Q: What does r2SCAN with HSE06 band edges give for an antimony atom occupying a germanium lattice site in Ge1 O5 Sr3 (space group P4/ncc, tetragonal) (remark: further charges may be stable)?
A: The ZPL position for hole capture by a center of charge -1 is 2.48 eV, the E_rel (h⁺ capture at q = -1) is 1.09 eV, the average phonon energy for hole capture in charge state -1 is 47 meV, the lower bound on the electron–phonon coupling strength (Huang–Rhys S) for hole capture at defect charge -1 is 23.1, the classical hole capture barrier from the configuration coordinate diagram (initial charge -1) is 0.44 eV and the PL band maximum ħω_max for radiative capture of a VBM hole in charge state -1 is 1.38 eV.